Computed values

Mg₃Sb (Pm-3m) was studied in PBEsol, where its volume of the unit cell equals 89.36 Å³, its number of formula units Z equals 1 and its volume per atom equals 22.34 Å³.

Within vdW-DF-cx, chalcopyrite CdSiAs2 (I-42d) is found to have a volume of the unit cell (Z = 4) of 380.5 Å³.

Within PET-MAD-S 1.6 (machine-learned potential), BeZnSi2P4 (I-4) is found to have a volume of the unit cell (16 atoms) of 285.5 Å³ and a volume per atom of 17.85 Å³.

Within LDA, ZrAgZn2 (Fm-3m) is found to have a volume of the unit cell (16 atoms) of 247.2 Å³.

InAlSe₃ (P6₁) was studied in r2SCAN+rVV10, where its volume of the unit cell (Z = 6) equals 796.5 Å³.

Within MS2, trigonal Te (P3121) is found to have a volume of the unit cell (3 atoms) of 97.93 Å³.

Within PBEsol, TiNbSi₄ (F222) is found to have a volume of the unit cell (Z = 4) of 338.4 Å³.

Within PET-OMat-S (machine-learned potential), SmVO₃ (Pm-3m) is found to have a volume of the unit cell (5 atoms) of 60.06 Å³.